DFT results

According to r2SCAN+rVV10, SnPuCsCl₆ (space group C2) has a distance to the next valence band of its spin of 0.23 eV and a distance to the valence top of the other spin of 1.18 eV.